Computed values

Calculations on Fe_Li in Li3AlN2 in Ia-3, #206 (Δμ at the growth limit of lowest defect ΔHf) with r2SCAN with HSE06 band edges yield an E_f(q = +3, EF = E_VBM) of -1.45 eV, an E_f(q = +2, EF = E_VBM) of -1.70 eV, an E_f(q = +1, EF = E_VBM) of -0.25 eV, an E_f(q = 0, EF = E_VBM) of 2.71 eV and an E_f(q = -1, EF = E_VBM) of 7.10 eV.

Calculations on HfTiSi2S8 in I-4m2, #119 with r2SCAN0 yield a calculated E_gap of 2.70 eV.

Calculations on a substitutionally disordered alloy of Y5Ge1.5In1.5 in P63/mcm, #193 with r²SCAN yield a formation enthalpy of -0.72 eV per atom.

With r²SCAN, we obtain for BiRuO4 in P21/c, #14 an AFM–PM transition temperature TN of 262 K, a mean-field transition temperature TMF of 410 K, a paramagnetic Curie–Weiss temperature of -480 K, a spin wave (SW) bandwidth WSW of 104 meV and a maximum magnon velocity v_max of 47 km/s.

Calculations on AlMo4N5 in Cm with r²SCAN yield an average volume per atom of 9.9 Å³ per atom.

With PBEsol+SOC, we obtain for TiGeSb in P4/nmm, #129 a maximum phonon energy of 34 meV.

With r2SCAN+rVV10, we obtain for 1L-tungsten ditelluride/1L-palladium diselenide a binding energy Eb of 16.3 meV/Å^2, an interlayer distance of 3.51 Å and an interface dipole energy of -0.140 eV.

With GGA-PBEsol, we obtain for La6In2NO in Fm-3m, #225 (remark: doubtful: differences from other cells or methods may come from unequal k-meshes, smearings or other settings) an average linear thermal expansion coefficient at 300 K of 9.219 10⁻⁶/K and a mode-averaged Grüneisen parameter at T = 300 K of 1.282.

With r²SCAN, we obtain for Mo2Ni9Zn in P4/mmm, #123 a density of states at the Fermi level of 0.96 per eV per atom.

Calculations on ordered SiAs0.5P0.5 in R3m, #160 (temperature: 300) with r2SCAN+rVV10 yield a κL along c at 300 K (r2SCAN-BTE) of 3.86 W/(m·K).

Calculations on V_S in B2CS in I-42d, #122 with r2SCAN with HSE06 band edges (remark: further charges may be stable) yield a number of singly occupied orbitals in the +2 charge state of 0.00, a number of singly occupied orbitals in the +1 charge state of 1 and a number of singly occupied orbitals in the 0 charge state of 0.00.

Calculations on Al3AsTe3 in Cm (at 300 K) with r2SCAN+rVV10 yield a κL,a of 5.5 W/(m·K), a lattice contribution to the b-axis thermal conductivity of 12 W/(m·K) and a c-axis phonon thermal conductivity kph of 5.9 W/(m·K).